Simulation summary

Calculations on La3YS4 (space group Cmmm) with r2SCAN yield a volume-specific absorption cross-section σ_abs/V of a small sphere in H₂O (400–700 nm) of 52 μm²/μm³ and a volume-specific absorption cross-section σ_abs/V of a small sphere in H₂O (700–1350 nm) of 8.0 μm²/μm³.
With r2SCAN, we obtain for tetragonal GaInAu₂Sr (space group P4/nmm) a volume-specific absorption cross-section σ_abs/V of a small sphere in H₂O (400–700 nm) of 26 μm²/μm³ and a volume-specific absorption cross-section σ_abs/V of a small sphere in H₂O (700–1350 nm) of 3.8 μm²/μm³.
Calculations on rhombohedral Cu₂LaSi (space group R-3m) with r2SCAN yield a volume-specific absorption cross-section σ_abs/V of a small sphere in H₂O (400–700 nm) of 22 μm²/μm³ and a volume-specific absorption cross-section σ_abs/V of a small sphere in H₂O (700–1350 nm) of 7.0 μm²/μm³.
Calculations on BaMgSb2 (space group P4/nmm) with r2SCAN+rVV10 yield a volume-specific absorption cross-section σ_abs/V of a small sphere in H₂O (400–700 nm) of 8.7 μm²/μm³ and a volume-specific absorption cross-section σ_abs/V of a small sphere in H₂O (700–1350 nm) of 16 μm²/μm³.
Calculations on orthorhombic ZnCo₃Fe₂ (space group Cmmm) with r2SCAN yield a volume-specific absorption cross-section σ_abs/V of a small sphere in H₂O (400–700 nm) of 14 μm²/μm³ and a volume-specific absorption cross-section σ_abs/V of a small sphere in H₂O (700–1350 nm) of 5.5 μm²/μm³.
With r2SCAN, we obtain for hexagonal Ta₃GeC₂ (space group P6₃/mmc) a volume-specific absorption cross-section σ_abs/V of a small sphere in H₂O (400–700 nm) of 16 μm²/μm³ and a volume-specific absorption cross-section σ_abs/V of a small sphere in H₂O (700–1350 nm) of 3.9 μm²/μm³.
Calculations on orthorhombic NbHfB₃ (space group Cmcm) with r2SCAN yield a volume-specific absorption cross-section σ_abs/V of a small sphere in H₂O (400–700 nm) of 13 μm²/μm³ and a volume-specific absorption cross-section σ_abs/V of a small sphere in H₂O (700–1350 nm) of 5.0 μm²/μm³.
Calculations on tetragonal Sn₄AgRh (space group I4/mcm) with r2SCAN yield a volume-specific absorption cross-section σ_abs/V of a small sphere in H₂O (400–700 nm) of 11 μm²/μm³ and a volume-specific absorption cross-section σ_abs/V of a small sphere in H₂O (700–1350 nm) of 3.1 μm²/μm³.
With r2SCAN, we obtain for monoclinic ordered RhGe₀.₅Si₀.₅ (space group P2₁/m) a volume-specific absorption cross-section σ_abs/V of a small sphere in H₂O (400–700 nm) of 9.0 μm²/μm³ and a volume-specific absorption cross-section σ_abs/V of a small sphere in H₂O (700–1350 nm) of 4.6 μm²/μm³.
With r2SCAN+rVV10, we obtain for monoclinic ordered Zr₀.₅Ti₀.₅Te₂ (space group C2/m) a volume-specific absorption cross-section σ_abs/V of a small sphere in H₂O (400–700 nm) of 16 μm²/μm³ and a volume-specific absorption cross-section σ_abs/V of a small sphere in H₂O (700–1350 nm) of 5.9 μm²/μm³.
With r2SCAN, we obtain for hexagonal Ga₃CuZr₂ (space group P6₃/mmc) a volume-specific absorption cross-section σ_abs/V of a small sphere in H₂O (400–700 nm) of 12 μm²/μm³ and a volume-specific absorption cross-section σ_abs/V of a small sphere in H₂O (700–1350 nm) of 5.0 μm²/μm³.
With r2SCAN, we obtain for hexagonal ordered Mg₀.₅Zn₁.₅Cu (space group P6₃/mmc) a volume-specific absorption cross-section σ_abs/V of a small sphere in H₂O (400–700 nm) of 9.8 μm²/μm³ and a volume-specific absorption cross-section σ_abs/V of a small sphere in H₂O (700–1350 nm) of 2.7 μm²/μm³.
Calculations on Rh3B2 (space group R-3c) with r2SCAN yield a volume-specific absorption cross-section σ_abs/V of a small sphere in H₂O (400–700 nm) of 24 μm²/μm³ and a volume-specific absorption cross-section σ_abs/V of a small sphere in H₂O (700–1350 nm) of 4.8 μm²/μm³.
Calculations on Zr3NiPdAuZn3 (space group P-6) with r2SCAN yield a volume-specific absorption cross-section σ_abs/V of a small sphere in H₂O (400–700 nm) of 14 μm²/μm³ and a volume-specific absorption cross-section σ_abs/V of a small sphere in H₂O (700–1350 nm) of 4.8 μm²/μm³.
With r2SCAN+rVV10, we obtain for rhombohedral UCsSeS (space group R3m) a volume-specific absorption cross-section σ_abs/V of a small sphere in H₂O (400–700 nm) of 3.0 μm²/μm³ and a volume-specific absorption cross-section σ_abs/V of a small sphere in H₂O (700–1350 nm) of 8.2 μm²/μm³.
Calculations on tetragonal Al₄Co₅Fe (space group P4/mmm) with r2SCAN yield a volume-specific absorption cross-section σ_abs/V of a small sphere in H₂O (400–700 nm) of 15 μm²/μm³ and a volume-specific absorption cross-section σ_abs/V of a small sphere in H₂O (700–1350 nm) of 6.0 μm²/μm³.
With r2SCAN, we obtain for Y2Ir5B2 (space group R-3m) a volume-specific absorption cross-section σ_abs/V of a small sphere in H₂O (400–700 nm) of 12 μm²/μm³ and a volume-specific absorption cross-section σ_abs/V of a small sphere in H₂O (700–1350 nm) of 3.8 μm²/μm³.
With r2SCAN, we obtain for tetragonal TiSc₈ (space group I4/mmm) a volume-specific absorption cross-section σ_abs/V of a small sphere in H₂O (400–700 nm) of 22 μm²/μm³ and a volume-specific absorption cross-section σ_abs/V of a small sphere in H₂O (700–1350 nm) of 7.0 μm²/μm³.
With r2SCAN, we obtain for monoclinic AlNb₂Ti₆ (space group C2/m) a volume-specific absorption cross-section σ_abs/V of a small sphere in H₂O (400–700 nm) of 13 μm²/μm³ and a volume-specific absorption cross-section σ_abs/V of a small sphere in H₂O (700–1350 nm) of 4.1 μm²/μm³.
With r2SCAN, we obtain for tetragonal InZr₄Si (space group P4/mcc) a volume-specific absorption cross-section σ_abs/V of a small sphere in H₂O (400–700 nm) of 18 μm²/μm³ and a volume-specific absorption cross-section σ_abs/V of a small sphere in H₂O (700–1350 nm) of 5.4 μm²/μm³.
With r2SCAN, we obtain for orthorhombic CuSr₂Ge₂Si (space group Fmmm) a volume-specific absorption cross-section σ_abs/V of a small sphere in H₂O (400–700 nm) of 11 μm²/μm³ and a volume-specific absorption cross-section σ_abs/V of a small sphere in H₂O (700–1350 nm) of 5.6 μm²/μm³.
With r2SCAN, we obtain for orthorhombic SnInPtCa (space group Cmc2₁) a volume-specific absorption cross-section σ_abs/V of a small sphere in H₂O (400–700 nm) of 16 μm²/μm³ and a volume-specific absorption cross-section σ_abs/V of a small sphere in H₂O (700–1350 nm) of 6.8 μm²/μm³.
With r2SCAN+rVV10, we obtain for monoclinic Sb₃Se₄ (space group C2/m) a volume-specific absorption cross-section σ_abs/V of a small sphere in H₂O (400–700 nm) of 11 μm²/μm³ and a volume-specific absorption cross-section σ_abs/V of a small sphere in H₂O (700–1350 nm) of 3.4 μm²/μm³.
With r2SCAN, we obtain for orthorhombic ZnTa₅ (space group Cmmm) a volume-specific absorption cross-section σ_abs/V of a small sphere in H₂O (400–700 nm) of 13 μm²/μm³ and a volume-specific absorption cross-section σ_abs/V of a small sphere in H₂O (700–1350 nm) of 4.4 μm²/μm³.
With r2SCAN, we obtain for orthorhombic In₂ZnSr₃ (space group Cmmm) a volume-specific absorption cross-section σ_abs/V of a small sphere in H₂O (400–700 nm) of 31 μm²/μm³ and a volume-specific absorption cross-section σ_abs/V of a small sphere in H₂O (700–1350 nm) of 7.1 μm²/μm³.
With r2SCAN, we obtain for tetragonal Al₄Ni₅Fe (space group P4/mmm) a volume-specific absorption cross-section σ_abs/V of a small sphere in H₂O (400–700 nm) of 19 μm²/μm³ and a volume-specific absorption cross-section σ_abs/V of a small sphere in H₂O (700–1350 nm) of 7.3 μm²/μm³.
With r2SCAN, we obtain for hexagonal ordered Ba₀.₅Sr₀.₅GaGe (space group P6₃/mmc) a volume-specific absorption cross-section σ_abs/V of a small sphere in H₂O (400–700 nm) of 11 μm²/μm³ and a volume-specific absorption cross-section σ_abs/V of a small sphere in H₂O (700–1350 nm) of 8.0 μm²/μm³.
Calculations on orthorhombic Co₂Sc₃Ge₇ (space group Cmmm) with r2SCAN yield a volume-specific absorption cross-section σ_abs/V of a small sphere in H₂O (400–700 nm) of 12 μm²/μm³ and a volume-specific absorption cross-section σ_abs/V of a small sphere in H₂O (700–1350 nm) of 4.6 μm²/μm³.
Calculations on LaYRh4 (space group F-43m) with r2SCAN yield a volume-specific absorption cross-section σ_abs/V of a small sphere in H₂O (400–700 nm) of 13 μm²/μm³ and a volume-specific absorption cross-section σ_abs/V of a small sphere in H₂O (700–1350 nm) of 3.1 μm²/μm³.
Calculations on monoclinic Al₃Zr₂Si₂ (space group C2/m) with r2SCAN yield a volume-specific absorption cross-section σ_abs/V of a small sphere in H₂O (400–700 nm) of 11 μm²/μm³ and a volume-specific absorption cross-section σ_abs/V of a small sphere in H₂O (700–1350 nm) of 5.2 μm²/μm³.
Calculations on tetragonal Al₂Cu₅Mg (space group P4/mmm) with r2SCAN yield a volume-specific absorption cross-section σ_abs/V of a small sphere in H₂O (400–700 nm) of 18 μm²/μm³ and a volume-specific absorption cross-section σ_abs/V of a small sphere in H₂O (700–1350 nm) of 3.3 μm²/μm³.
Calculations on tetragonal Rh₅MgCa₂Si₂ (space group P4/mbm) with r2SCAN yield a volume-specific absorption cross-section σ_abs/V of a small sphere in H₂O (400–700 nm) of 23 μm²/μm³ and a volume-specific absorption cross-section σ_abs/V of a small sphere in H₂O (700–1350 nm) of 6.2 μm²/μm³.